Calculated properties

According to r2SCAN, the Ca-Y-Ir compound CaY$_{3}$Ir (P2$_{1}$/m) has a mean Bader basin volume (Ca) of 20.8 Å³, a mean Bader basin volume (Y) of 30.3 Å³ and a mean Bader basin volume (Ir) of 40.8 Å³.
At the r2SCAN level, the nickel manganese sulfide Ni$_{2}$MnS$_{4}$ (Imma) shows a magnetisation of 0.32 T and a spin polarisation at Fermi level of 92 %.
According to r2SCAN, the lanthanum platinum silicide La$_{3}$PtSi$_{3}$ (Imm2) has a mean Bader charge (La) of 1.39 e, a mean Bader charge (Pt) of -1.72 e and a mean Bader charge (Si) of -0.82 e.
At the r2SCAN with HSE06 band edges level, a Sr dopant on a Rb site in rubidium tungstate (C2/m) (Wyckoff 4i, x = 0.34, y = 0, z = 0.26, growth conditions giving the defect its lowest formation energy) shows a formation energy with Fermi level in mid gap of -0.78 eV.